Calculated properties

strontiofluorite (SrF2); BLYP; static dielectric constant 7.8 [measured: static permittivity = 6.5 (300 K, at 500 Hz-100 GHz)]